Simulation summary

Q: What does r2SCAN+rVV10 give for Al2Br8Ra (P2/c)?
A: The calculated monolayer band gap is 5.13 eV and the calculated energy gap of an isolated layer including spin–orbit effects is 5.10 eV.

Q: What does HSE06 give for YPS4 (P21/c)?
A: The calculated monolayer band gap is 3.38 eV.

Q: What does HSE06 give for BSe (R3m)?
A: The calculated monolayer band gap is 3.47 eV.

Task: estimate the HSE06 result for O4TeV (P21/c).
Answer: calculated monolayer band gap 3.48 eV

Q: What does HSE06 give for Bi2IrSe4Cl (C2/m)?
A: The calculated monolayer band gap is 1.63 eV.

Task: estimate the HSE06 result for Ca3SnBr8 (R-3m).
Answer: calculated monolayer band gap 3.95 eV

Task: estimate the HSE06 result for CeCl2Se2 (C2/m).
Answer: calculated monolayer band gap 1.56 eV

Task: estimate the HSE06 result for NaSbF4 (P21/c).
Answer: calculated monolayer band gap 5.99 eV

Q: What does HSE06 give for GeO (Pmn21)?
A: The calculated monolayer band gap is 3.83 eV.

Q: What does HSE06 give for C10H8Br2CdN2 (Pban)?
A: The calculated monolayer band gap is 2.69 eV.

Task: estimate the r2SCAN+rVV10 result for Mn3PtS8 (R-3m).
Answer: calculated monolayer band gap 0.89 eV, calculated E_g,dir (monolayer) 1.00 eV and calculated energy gap of an isolated layer including spin–orbit effects 0.85 eV

Q: What does r2SCAN+rVV10 give for BrScSe (Pmmn)?
A: The calculated monolayer band gap is 1.90 eV and the calculated E_g,dir (monolayer) is 1.94 eV.

Q: What does HSE06 give for CmHCl2 (R3m)?
A: The calculated monolayer band gap is 5.23 eV.

Task: estimate the HSE06 result for FePd2Se6 (C2/m).
Answer: calculated monolayer band gap 0.68 eV